DFT results

BaCaO2 (#62), vacancy on the calcium sublattice by r2SCAN with HSE06 band edges (remark: further charges may be stable) → FWHM at 300 K of the luminescence from electron capture by a centre of charge -1 0.58 eV
Sr3WN4 (#31), vacancy on the strontium sublattice, at (0, 0.14, 0), Wyckoff 2a by r2SCAN with HSE06 band edges → FWHM at 300 K of the luminescence from electron capture by a centre of charge -1 0.39 eV
RbGe3As3 (#62), vacancy on the germanium sublattice, 4c site (0.41, 0.25, 0.74) by r2SCAN+rVV10 with HSE06 band edges (remark: further charges may be stable) → PL FWHM (300 K, hole capture, initial charge -1) 0.28 eV
orthorhombic-I ZrO2 (Pbca), interstitial Li by r2SCAN with HSE06 band edges (remark: further charges may be stable) → PL FWHM (300 K, hole capture, initial charge 0) 0.56 eV
KNaNdTaO5 (#129), fluorine-on-oxygen substitution, on the 8j site with fractional coordinates 0.02, 0.02, 0.67 by r2SCAN with HSE06 band edges (remark: further charges may be stable) → PL FWHM (300 K, hole capture, initial charge 0) 0.78 eV
Mg2BrCl3 (#166), sulfur-on-chlorine substitution by r2SCAN+rVV10 with HSE06 band edges → FWHM at 300 K of the luminescence from electron capture by a centre of charge 0 0.55 eV
BeSnAsP (I212121), O on P's site by r2SCAN with HSE06 band edges (remark: further charges may be stable) → FWHM at 300 K of the luminescence from electron capture by a centre of charge +1 0.34 eV
bixbyite Dy2O3, zirconium-on-dysprosium substitution, at (0, 0, 0), Wyckoff 8a by r2SCAN with HSE06 band edges (remark: further charges may be stable) → PL FWHM (300 K, hole capture, initial charge 0) 0.65 eV
Ga2SbSe4 (#126), iodine-on-selenium substitution by r2SCAN+rVV10 with HSE06 band edges → PL FWHM (300 K, hole capture, initial charge -3) 0.25 eV
Ca4Ta2O9 (P21/c), Cl on O's site, site 4e at 0.17 0.17 0.55 by r2SCAN with HSE06 band edges (remark: further charges may be stable) → PL FWHM (300 K, hole capture, initial charge 0) 0.68 eV
ZnCN2 (#122), magnesium-on-zinc substitution by r2SCAN with HSE06 band edges (remark: further charges may be stable) → FWHM at 300 K of the luminescence from electron capture by a centre of charge +1 0.69 eV
stetindite (CeSiO4), native oxygen interstitial by r2SCAN with HSE06 band edges → FWHM at 300 K of the luminescence from electron capture by a centre of charge +1 0.64 eV
GeSi2O6 (#15), aluminum-on-germanium substitution by r2SCAN with HSE06 band edges (remark: further charges may be stable) → FWHM at 300 K of the luminescence from electron capture by a centre of charge 0 0.87 eV
YAlO3 (#62), vacancy on the yttrium sublattice by r2SCAN with HSE06 band edges → FWHM at 300 K of the luminescence from electron capture by a centre of charge -2 0.73 eV
RuMo2Se4 (P-1), F on Se's site, site 2i at 0.28 0.79 0.78 by r2SCAN with HSE06 band edges (remark: further charges may be stable) → PL FWHM (300 K, hole capture, initial charge 0) 0.29 eV
4H-ZnS (#186), sulfur-on-zinc antisite defect, Wyck. 2b, frac. coords. 1/3 2/3 0.25 by r2SCAN with HSE06 band edges → PL FWHM (300 K, hole capture, initial charge -1) 0.53 eV